When CaIrB in Cmce is calculated with r²SCAN, the unit cell volume is 431.0 Å³ and the number of atoms in the cell is 24.
When triclinic Mg2Zn3S2O3 in P1 is calculated with PBEsol, the unit cell volume is 146.9 Å³ and the number of atoms in the cell is 10.
When trigonal Al6PAs4Sb in P3m1 is calculated with GFN1-xTB (tight binding), the unit cell volume is 265.7 Å³, the number of formula units Z is 1 and the volume per atom is 22.14 Å³.
When hexagonal BaAu in P63/mmc is calculated with PBEsol, the unit cell volume is 313.5 Å³ and the number of formula units Z is 4.
We ran r²SCAN on tetragonal TiTa4AlGe2 in I4/mcm and found that its unit cell volume is 528.3 Å³ and its number of formula units Z is 4.
We ran PET-MAD-S 1.6 (machine-learned potential) on rhombohedral TiZr2Rh4Zn in R-3m and found that its unit cell volume (hexagonal axes, 24 atoms) is 384.1 Å³ and its volume per atom is 16.00 Å³.
When orthorhombic Pb3CdS4 in Pmmm is calculated with PBE, the unit cell volume is 203.5 Å³ and the number of atoms in the cell is 8.
When LiGe2ICl4 in C2 is calculated with rev-vdW-DF2, the unit cell volume is 418.6 Å³ and the number of atoms in the cell is 16.
When tetragonal MnFeNi6 in P4/mmm is calculated with LDA, the unit cell volume (Z = 2) is 164.9 Å³ and the volume per atom is 10.31 Å³.
We ran SevenNet-0 (machine-learned potential) on orthorhombic Ag2CdGeS2Se2 in Fmm2 and found that its unit cell volume is 817.8 Å³, its number of formula units Z is 4 and its volume per atom is 25.56 Å³.
When trigonal IrNi2Si6 in P-3m1 is calculated with SevenNet-0 (machine-learned potential), the unit cell volume (9 atoms) is 126.9 Å³.
When Sn3CSi12 in P3m1 is calculated with PBE, the unit cell volume (Z = 1) is 339.4 Å³ and the volume per atom is 21.21 Å³.
When triclinic Na3Cu4O8 in P-1 is calculated with r²SCAN, the unit cell volume is 180.3 Å³ and the number of atoms in the cell is 15.
When monoclinic NaSbSe2 in P21/c is calculated with r²SCAN, the unit cell volume is 435.0 Å³, the number of atoms in the cell is 16 and the volume per atom is 27.19 Å³.
When orthorhombic CoGa2 in Fddd is calculated with MACE-MPA-0 (machine-learned potential), the unit cell volume (Z = 16) is 674.5 Å³.
We ran r²SCAN on orthorhombic La3Pt4Ge2Si2 in Immm and found that its unit cell volume (Z = 2) is 458.7 Å³.
When triclinic C20H30N4O10 in P-1 is calculated with r2SCAN+rVV10, the unit cell volume is 540.2 Å³ and the number of atoms in the cell is 64.
We ran r²SCAN on SnSi3Ge4 in I-42m and found that its unit cell volume is 366.8 Å³, its number of atoms in the cell is 16 and its volume per atom is 22.92 Å³.
We ran rVV10 on Pd3SeS5 in R3 and found that its unit cell volume (hexagonal axes, Z = 3) is 506.2 Å³ and its volume per atom is 18.75 Å³.
When Be4Sn4P6BiSb in P1 is calculated with HSE06, the unit cell volume is 347.8 Å³ and the number of formula units Z is 1.
We ran r²SCAN on orthorhombic BeCO3 in Fddd and found that its unit cell volume is 1016 Å³ and its number of atoms in the cell is 80.
When orthorhombic KNaTe in Pnma is calculated with PBE, the unit cell volume is 417.6 Å³ and the number of formula units Z is 4.
When TaRh in P2/m is calculated with r²SCAN, the unit cell volume (Z = 3) is 94.08 Å³ and the volume per atom is 15.68 Å³.
When tetragonal NbZrC2 in P4/mmm is calculated with rev-vdW-DF2, the unit cell volume (4 atoms) is 48.51 Å³.